Computed values

GGA-PBEsol run on zinc-blende MnTe, -0.75% biaxial strain in the (111) plane finished: μ_orb of the most magnetic element = 0.032 μB, strain-induced change in total energy = 0.624 meV atom⁻¹, average of the two in-plane principal stresses (tension taken as positive) = -0.383 GPa
GGA-PBEsol run on MnTiF6 (#225), -1% biaxial strain in the (111) plane (remark: doubtful: the differences between the cells may be largely numerical noise or rounding) finished: μ_orb of the most magnetic element = -0.001 μB